1. Pb₂SnSSeTe (Amm2, orthorhombic): r2SCAN+SOC unit cell volume 721.0 Å³, number of atoms in the cell 24
2. CdCu₂SiS₂Se₂ (C2, monoclinic): PET-MAD-S 1.6 (machine-learned potential) unit cell volume (Z = 2) 330.7 Å³, volume per atom 20.67 Å³
3. Y₂S₃ (P-3m1, trigonal): optPBE-vdW unit cell volume (Z = 1) 129.4 Å³, volume per atom 25.89 Å³
4. AgCu2PSe4 (I-42m): PBEsol unit cell volume 340.2 Å³, number of atoms in the cell 16, volume per atom 21.26 Å³
5. Tl2YSbS4 (P2/c): r2SCAN unit cell volume (Z = 2) 423.7 Å³, volume per atom 26.48 Å³
6. Ga₂Pt₂CaBa (P-3m1, trigonal): PBEsol unit cell volume 135.7 Å³, number of formula units Z 1
7. VAs₂ (C2/m, monoclinic): r2SCAN unit cell volume (Z = 4) 192.0 Å³
8. CsCl-type TlBr: r2SCAN+rVV10 unit cell volume 61.46 Å³, number of atoms in the cell 2
9. BaAl2O4 (P6322): HSE06 unit cell volume 208.7 Å³, number of formula units Z 2, volume per atom 14.91 Å³
10. RuFeSr₄O₈ (Cmmm, orthorhombic): r2SCAN+U unit cell volume (Z = 2) 384.7 Å³, volume per atom 13.74 Å³
11. V5Mn4Fe (P4/mmm): r2SCAN unit cell volume 132.5 Å³, number of formula units Z 1
12. GaAlAsSb (Pmm2): MACE-MPA-0 (machine-learned potential) unit cell volume (4 atoms) 106.2 Å³
13. Fe4Co (I4/m): MEAM (force field) unit cell volume (Z = 2) 116.6 Å³
14. ZnNi₃ (P4/mmm, tetragonal): SCAN+rVV10 unit cell volume (Z = 1) 43.20 Å³
15. 4H-Au (P6₃/mmc, hexagonal): PET-OMat-S (machine-learned potential) unit cell volume (4 atoms) 71.84 Å³
16. Ba₂GeSe₂S₂ (P2₁/m, monoclinic): r2SCAN unit cell volume 415.5 Å³, number of atoms in the cell 14
17. BaSrIrGa (R3m): PBEsol unit cell volume (hexagonal axes) 402.5 Å³, number of formula units Z 3
18. AgZn2AlS4 (I-42m): optB86b-vdW unit cell volume (16 atoms) 327.1 Å³, volume per atom 20.45 Å³
19. Hf2TiNbN4 (Pmmm): MACE-MPA-0 (machine-learned potential) unit cell volume 88.35 Å³, number of formula units Z 1, volume per atom 11.04 Å³
20. Sn₃Ca₂O₈ (P6₃mc, hexagonal): r2SCAN unit cell volume 368.9 Å³, number of formula units Z 2
21. BiLiKCs (R3m, rhombohedral): PET-OMat-S (machine-learned potential) unit cell volume (hexagonal axes, Z = 3) 548.1 Å³, volume per atom 45.67 Å³
22. Mo3Ru3Co (R3m): PET-OMat-S (machine-learned potential) unit cell volume (hexagonal axes) 299.4 Å³, number of atoms in the cell 21
23. Li2CrP2O7 (P21): r2SCAN+U unit cell volume (24 atoms) 295.4 Å³
24. Au₇Co (Fm-3m, cubic): HSE06 (remark: not the ground state) unit cell volume 547.6 Å³, number of formula units Z 4
25. Sr2ZrTiO6 (I4/m): PBE unit cell volume 266.5 Å³, number of formula units Z 2, volume per atom 13.32 Å³
26. AlLaTe₂ (P1, triclinic): r2SCAN unit cell volume (Z = 1) 119.1 Å³
27. Li₂RbAs (Pmmn, orthorhombic): r2SCAN+rVV10 unit cell volume 196.8 Å³, number of atoms in the cell 8
28. Ni₉LuLa₂ (R-3m, rhombohedral): PBEsol unit cell volume (hexagonal axes) 511.6 Å³, number of formula units Z 3
29. Pb₈S₂TeSe₅ (I4/mmm, tetragonal): GFN1-xTB (tight binding) unit cell volume 827.1 Å³, number of atoms in the cell 32
30. In₂CoFeTi₄ (P-1, triclinic): PBEsol unit cell volume (16 atoms) 260.1 Å³
31. PtPb3SeTe3 (R3m): GFN1-xTB (tight binding) (remark: doubtful: it relaxed to a cell whose proportions differ from the given one's by over 8%) unit cell volume (hexagonal axes) 631.2 Å³, number of atoms in the cell 24
32. AlCuNi₂ (P2/m, monoclinic): OFR2 unit cell volume (4 atoms) 45.22 Å³